First-principles data

## BaMgRh (P4/nmm)
r2SCAN results
plasma frequency: 3.61 eV
root mean square (RMS) electron velocity on the Fermi surface: 4.91 ×10⁵ m/s
resistivity–mean free path product (ρλ): 20.1 ×10⁻¹⁶ Ω m²
min. plasma freq.: 2.34 eV
largest principal value of ω_p: 4.10 eV
ρλ along the most favorable axis: 16.4 ×10⁻¹⁶ Ω m²

## C2N2O3 (Pnma)
MN15-L results
computed minimum vertical band gap: 3.595 eV

## Zr₂RuHg (P4/mmm, no. 123)
HSE06 results
minimum optical phonon frequency ω_min at the Γ point (imaginary modes negative): 79.00 cm-1

## Ra₃Tc₂O₇ (I4/mmm, no. 139)
r2SCAN results
highest spin moment in any atom-centred sphere: 1.53 μB

## SrCd₂As₂ (P-3m1, no. 164), p-type carriers
HSE06+SOC results
S (300 K, doping 1e+18 cm⁻³): 366 μV/K
S (300 K, doping 1e+19 cm⁻³): 204 μV/K
S (300 K, doping 1e+20 cm⁻³): 88 μV/K
S (300 K, doping 1e+21 cm⁻³): 32 μV/K

## D022 NbNi₃(0 0 1) surface, top layer 2 Ni, then NbNi
r2SCAN results
E_vac − E_F: 4.34 eV

## ZrAs2 (P4/nmm)
r2SCAN results
shear modulus of elasticity: 52.3 GPa
Young's modulus: 137 GPa
Poisson's ratio σ: 0.31
density: 6.92 g/cm³
bulk modulus (K): 118 GPa
A_U: 1.4

## WIr₄Ag₃ (I4/mmm, no. 139)
r2SCAN results
enthalpy of formation: 0.34 eV per atom

## Rh₂TeO₆ (P-31m, no. 162)
HSE06 results
computed band gap: 2.96 eV

## ordered In₀.₂₅Ga₀.₂₅Al₀.₅N(0 1 0) surface (C2/m, no. 12), 7.5 Å thin film
HISS results
conduction band minimum below the vacuum level: 4.10 eV

## MgTa₂C (R-3m, no. 166)
PBEsol results
orientation-averaged ρλ product: 25.19 10⁻¹⁶ Ω m²
basal-plane ρλ: 26.09 10⁻¹⁶ Ω m²
product of resistivity and electron mean free path along the c direction: 23.56 10⁻¹⁶ Ω m²
ν_VRH: 0.316
polycrystalline P-wave velocity: 4.630 km/s
shear sound speed (polycrystalline): 2.404 km/s

## Hf₃Rh₂CuAl₃ (P-62m, no. 189)
r2SCAN results
g(E_F): 0.25 per eV per atom